Calculated properties

compound & space group & system & functional & maximum S²σ/τ at 300 K [×10¹⁰ W/(m K² s)] & maximum S²σ/τ at 600 K [×10¹⁰ W/(m K² s)] & maximum S²σ/τ at 900 K [×10¹⁰ W/(m K² s)] \\
\hline
Ba2RuH6 & Fm-3m & electrons & r2SCAN + SOC & 28 & 54 & 73 \\